| Formula | Symmetry | Method | Result |
|---|---|---|---|
| Rb2TcCl2Br4 | No. 139 | SevenNet-l3i5 (machine-learned potential) | unit cell volume 613.4 Å³; number of formula units Z 2; volume per atom 34.08 Å³ |
| wurtzite CuI | - | r²SCAN+rVV10 | volume of the unit cell (4 atoms) 106.9 Å³; volume per atom 26.73 Å³ |
| Mo4B2SnGe | No. 187 | r²SCAN-L | unit cell volume 115.5 Å³; number of formula units Z 1 |
| LiGd5Tl2N2 | No. 123 | r2SCAN meta-GGA | unit-cell volume (Z = 1) 220.1 Å³ |
| Tl2InAlS4 | No. 31 | r²SCAN+rVV10 | cell volume 444.5 Å³; number of formula units Z 2 |
| CaCdGe2N4 | No. 82 | r2SCAN meta-GGA | unit-cell volume (16 atoms) 211.5 Å³; volume per atom 13.22 Å³ |
| CdZn2Se3 | No. 9 | PET-MAD-S 1.6 (machine-learned potential) | cell volume 590.0 Å³; number of formula units Z 4; volume per atom 24.58 Å³ |
| DyY | No. 187 | PET-OMat-S (machine-learned potential) | conventional cell volume (Z = 1) 64.81 Å³ |
| La4ZnAl | No. 12 | r2SCAN meta-GGA | unit cell volume (Z = 2) 369.8 Å³ |
| ordered Ta0.5Nb0.5Cr2 | No. 119 | r2SCAN meta-GGA | volume of the unit cell 163.6 Å³; number of atoms in the cell 12 |
| Ge3Sn | No. 164 | PET-OMat-S (machine-learned potential) | cell volume 216.2 Å³; number of formula units Z 2 |
| BaZnF4 | No. 36 | r2SCAN meta-GGA | cell volume V 355.7 Å³; number of formula units Z 4 |
| Bi2TiAlO6 | No. 146 | GGA-PBEsol | volume of the conventional unit cell (hexagonal axes) 348.0 Å³; number of atoms in the cell 30 |
| ZnAl2Se4 | No. 82 | GGA-PBE | volume of the conventional unit cell (14 atoms) 347.7 Å³; volume per atom 24.84 Å³ |
| PbCO4 | I41md | PBE+D3(BJ) | unit cell volume (Z = 4) 383.6 Å³; volume per atom 15.98 Å³ |
| InHfS2 | No. 166 | r2SCAN meta-GGA | cell volume V (hexagonal axes, 12 atoms) 295.0 Å³; volume per atom 24.58 Å³ |